Computed values

Crystal & Space group & System & Theory & Remark & Result \\
\hline
Fe2Ir & C2/m & - & r2SCAN & - & Drude plasma energy ħΩ_p 5.19 eV; root-mean-square Fermi velocity 5.20 ×10⁵ m/s; interconnect figure of merit ρλ 11.1 ×10⁻¹⁶ Ω m²; min. plasma freq. 4.62 eV; Drude plasma energy (maximum over directions) 5.50 eV; ρλ product along the best axis 10.3 ×10⁻¹⁶ Ω m² \\
ordered W0.5Mo0.5S1.5Te0.5 & Pm & - & GW (G₀W₀@PBE) & - & calculated VBM–CBM gap 0.96 eV \\
I-42d MgGeAs2(001) on Cmce Ba2PdF6(100) & - & - & r2SCAN+rVV10 with HSE06 band edges & - & band offset VBM(film) − VBM(substrate) 2.77 eV; band offset CBM(film) − CBM(substrate) 0.26 eV \\
O2S3Sb2Sr2 & C2/m & - & r2SCAN shifted to the HSE06 gap & - & long-wavelength limit of the optical refractive index n_∞ 2.86; ε_inf 8.16; n(589 nm) 3.39; static electronic birefringence 1.018; optical birefringence at 589 nm 1.770; direct optical absorption onset E_onset at 1 μm⁻¹ 1.77 eV \\
Fe3Ni & P4/mmm & - & r2SCAN & - & V/N 11.6 A^3/atom \\
ordered In0.5Al0.5PSe4 & P222 & - & r2SCAN+rVV10 & without LO-TO splitting & highest optical phonon frequency at Γ 481 1/cm \\
Cd3Li2P6Sr4 & Cmcm & - & r2SCAN & - & convex hull distance ΔE_hull 0.0 meV atom⁻¹; cohesive energy E_c 3.23 eV/atom; ρ 4.32 g cm⁻³ \\
monoclinic HfO2 & P21/c & Y on Hf's site next to interstitial H & r2SCAN & - & metastable transition level ε(0/1-) measured from the VBM 4.73 eV; metastable transition level ε(1-/2-) measured from the VBM 2.22 eV \\
BiGeKO4 & P21/m & - & r2SCAN shifted to the HSE06 gap & - & long-wavelength limit of the optical refractive index n_∞ 1.84; ε_inf 3.37; n(589 nm) 1.88; static electronic birefringence 0.054; optical birefringence at 589 nm 0.062; Abbe's number 26 \\
Mg2PbSe2Te & P3m1 & - & HSE06 & - & calculated VBM–CBM gap 1.14 eV \\
ordered CaIn0.5Ga0.5 & Fm-3m & - & r2SCAN & - & imaginary part of the interband dielectric function at 0.5 eV 6.8; imaginary part of the interband dielectric function at 0.75 eV 9.2; imaginary part of the interband dielectric function at 1 eV 13; imaginary part of the interband dielectric function at 1.25 eV 19; imaginary part of the interband dielectric function at 1.5 eV 18; imaginary part of the interband dielectric function at 2 eV 9.3 \\
AsLi2NaO4 & Pmn21 & at a temperature of 300 K & r2SCAN & - & third- to second-order force ratio F_3/F_2 in percent at classical thermal displacements 19; percentage share of four-phonon interactions in the scattering of heat-conducting phonons 11; wave-like tunneling share of κ_L in percent 8 \\
NbS & P-3m1 & Zr incorporated on the Nb sublattice, 1-in-18 replacement & PBEsol & - & DOS near E_F (about ±0.4 eV) 0.600 states/eV per atom \\
Cu7S5SeTe & R3m & - & PET-OMat-S (machine-learned potential) & without LO-TO splitting & highest optical phonon frequency at Γ 324 1/cm \\
F6PbU & Cmme & - & r2SCAN+U & - & magnetic moment per atom 0.00 μB per atom \\
MnNbPdSe4 & Cm & - & r2SCAN & - & magnetic moment per atom 0.00 μB per atom \\